DFT results

| Crystal | Symmetry | Case | Functional | Result |
|---|---|---|---|---|
| PtSe2 | - | sheet | DFT (LDA) | electron affinity χ 4.7 eV |
| Sn5Ge4Si | Imm2 | +2.25% shear strain between [001] and [100] | DFT (r2SCAN) | mean nearest-neighbor separation 2.608 Å; min. Sn–1NN distance 2.635 Å; maximum first-shell bond length around tin 2.791 Å |